DFT-PBEsol predicts that rhombohedral TiMo2Ni (R-3m) has a conventional cell volume (hexagonal axes) of 173.4 Å³ and a number of formula units Z of 3. DFT-r2SCAN gives tetragonal MnPt14Cu (P4/mmm) a volume of the unit cell (16 atoms) of 239.8 Å³. r2SCAN+D3(BJ) predicts that YSc2GaN4 (I4/mmm) has a cell volume of 187.8 Å³ and a number of formula units Z of 2. DFT-r2SCAN gives orthorhombic NbNi4 (Imma) a unit-cell volume of 235.6 Å³ and a number of atoms in the cell of 20. PET-OMat-S (machine-learned potential) predicts that YInGa2N4 (I-4) has a cell volume of 228.3 Å³ and a number of formula units Z of 2. r2SCAN+rVV10 gives magnesite (MgCO3) (R-3c) a unit cell volume (hexagonal axes) of 275.4 Å³ and a number of atoms in the cell of 30. AM05 gives rhombohedral ZnSnPAs (R3m) a volume of the unit cell (hexagonal axes) of 285.3 Å³ and a number of atoms in the cell of 12. MACE-MPA-0+D3(BJ) (machine-learned potential) predicts that rhombohedral AgCN (silver cyanide) (R3m) has a cell volume (hexagonal axes) of 156.3 Å³, a number of atoms in the cell of 9 and a volume per atom of 17.37 Å³. MACE-MPA-0 (machine-learned potential) gives orthorhombic Ga2GeO5 (Pnnm) a volume of the conventional unit cell (32 atoms) of 410.3 Å³. r2SCAN+rVV10 predicts that monoclinic CuGeI3 (Pm) has a unit cell volume (10 atoms) of 321.7 Å³ and a volume per atom of 32.17 Å³. DFT-PBEsol gives defect chalcopyrite cadmium thiogallate a cell volume of 309.9 Å³ and a number of formula units Z of 2. PET-MAD-S 1.6 (machine-learned potential) gives tetragonal Ba2P (I4/mmm) a cell volume V (Z = 4) of 423.4 Å³. SG4 predicts that monoclinic Hf2Ti4NiSb (Pm) has a unit cell volume (8 atoms) of 137.2 Å³. DFT-r2SCAN predicts that triclinic Na4TeO5 (P-1) has a cell volume V of 242.6 Å³ and a number of atoms in the cell of 20. optB86b-vdW gives Li3NiCoMnO6 (C2) a unit-cell volume of 200.6 Å³ and a number of atoms in the cell of 24. DFT-PBEsol gives orthorhombic MoNi (Pmma) a unit cell volume of 50.79 Å³, a number of atoms in the cell of 4 and a volume per atom of 12.70 Å³. DFT (LDA) predicts that orthorhombic NbAuLi (Cmme) has a unit cell volume of 192.7 Å³ and a number of formula units Z of 4. PET-OMAD-S (machine-learned potential) gives CuGeNO (Pmc21) a unit cell volume (Z = 2) of 105.2 Å³. SevenNet-0+D3(BJ) (machine-learned potential) predicts that InGaSSe (R3m) has a cell volume (hexagonal axes) of 308.5 Å³ and a number of atoms in the cell of 12. PET-OMat-S (machine-learned potential) predicts that CSi5 (P3m1) has a unit cell volume (Z = 1) of 101.1 Å³. DFT-r2SCAN gives triclinic K2CaV2O7 (P-1) a volume of the unit cell of 385.0 Å³ and a number of atoms in the cell of 24. MACE-MPA-0 (machine-learned potential) predicts that orthorhombic In2GaAs3 (Imm2) has a cell volume V of 332.7 Å³ and a number of formula units Z of 2. PET-OMat-S+D3(BJ) (machine-learned potential) gives ZrTiS4Br4 (C2) a unit cell volume (20 atoms) of 489.6 Å³ and a volume per atom of 24.48 Å³. DFT-r2SCAN predicts that tetragonal GdBi2O4F (I-4m2) has a unit cell volume of 267.4 Å³ and a number of atoms in the cell of 16.